K2LiAlH6 (R-3m), Al on Li's site
functional: r2SCAN with HSE06 band edges
remark: further charges may be stable
ZPL (h⁺ capture at q = 0): 2.57 eV
reorganisation energy λ for hole capture by a centre of charge 0: 1.11 eV
average phonon energy for hole capture in charge state 0: 116 meV
classical nonradiative hole-trapping barrier (defect charge 0 before capture): 0.48 eV
PL band maximum ħω_max for radiative capture of a VBM hole in charge state 0: 1.46 eV
emission linewidth at 300 K for hole capture by the 0 charge state: 0.85 eV